formula; symmetry; theory; SC transition temperature (mu star = 0.10) [K]; SC transition temperature (mu star = 0.16) [K]
B4Ta3; Immm, No. 71; PBEsol with spin–orbit coupling; 0.57; 0.00
Ge2MgSc2; P4/mbm, No. 127; r2SCAN; 0.00; 0.00
Heusler AlCu2Hf; -; r2SCAN; 0.13; 0.00
BiMgZr; P4/nmm, No. 129; PBEsol with spin–orbit coupling; 0.00; 0.00
Pd7Se2; P2_1/c, No. 14; PBEsol; 0.43; 0.00
ThRh; Cmcm; PBEsol with spin–orbit coupling; 0.20; 0.00
CdZr2; I4/mmm, No. 139; r2SCAN; 4.3; 2.1
BiPtSe; P2_13, No. 198; PBEsol with spin–orbit coupling; 1.5; 0.51
LuAgSi; P-62m; r2SCAN; 0.00; 0.00
fcc Ir; Fm-3m; PBEsol with spin–orbit coupling; 0.87; 0.12
ordered W0.75Mo0.25; I4/mmm, No. 139; PBEsol with spin–orbit coupling; 0.00; 0.00
SeTa2; P4/nmm, No. 129; PBEsol with spin–orbit coupling; 4.8; 2.5